DFT results

With r2SCAN+rVV10, we obtain for C9H12N4O3 (P-1) a number of electrons in occupied 2p states per N atom of 3.6 and a centroid of the occupied N 2p PDOS (E_VBM = 0) of -5.57 eV.
With r2SCAN+U, we obtain for CrPaSb2O8 (Cmmm) a number of electrons in occupied 5s states per Sb atom of 1.2, an occupied Sb 5s band centre relative to E_F of -8.25 eV, a number of electrons in occupied 5p states per Sb atom of 1.2, an occupied Sb 5p band centre relative to E_F of -7.19 eV, a number of electrons in occupied 2p states per O atom of 4.9 and an occupied O 2p band centre relative to E_F of -5.36 eV.
With r²SCAN, we obtain for Rb3AlF7 (P4/mbm) a number of electrons in occupied 4p states per Rb atom of 6.0, an occupied Rb 4p band centre relative to E_F of -6.72 eV, a number of electrons in occupied 3p states per Al atom of 0.5, an occupied Al 3p band centre relative to E_F of -2.72 eV, a number of electrons in occupied 2p states per F atom of 5.7 and an occupied F 2p band centre relative to E_F of -1.27 eV.
With r²SCAN, we obtain for Y4Ag3In (R-3m) a number of electrons in occupied 5p states per In atom of 2.7 and an occupied In 5p band centre relative to E_F of -1.91 eV.